Computed values

Sr3CaPd [Pm-3m] / r2SCAN / magnetic moment 0.00 μB per formula unit
intermetallic TaWMo$_{2}$Co$_{12}$ [P$\bar{6}$m2, no. 187] / SCAN+rVV10 (remark: another spin order may be lower) / total magnetic moment 5.63 μB/formula unit
Pd5Ni2 [I4/mmm] / HLE17 / magnetic moment per formula unit 2.60 μB
TiAl3-type Pt$_{3}$V / BEEF-vdW (remark: in its own antiferromagnetic order) / magnetic moment 0.00 μB per formula unit
HoMnO3 [P63cm] / HSE06 (remark: 4f moments left out) / net magnetic moment 1.33 μB per formula unit
NiFeAsCl [Pmm2, no. 25] / PBEsol (remark: not the ground state) / total magnetic moment 2.74 μB/formula unit
intermetallic USn [P6$_{3}$/mmc, no. 194] / optB86b-vdW (remark: another spin order may be lower) / total magnetic moment 2.76 μB/formula unit
intermetallic CoPtCu$_{6}$ [P$\bar{6}$m2, no. 187] / r2SCAN (remark: another spin order may be lower) / magnetic moment per formula unit 1.79 μB